Computed values

Formula  Space group  Theory  Result
BiGa  P4/nmm  r2SCAN+rVV10  unit cell volume (Z = 2) 107.5 Å³
Al₄GaInSc₆N₁₂  Cm  r2SCAN  cell volume 619.7 Å³; number of formula units Z 2; volume per atom 12.91 Å³